First-principles data

- CoRu₂Cu (space group P4/mmm, #123): optB86b-vdW total magnetic moment per atom 0.16 μB per atom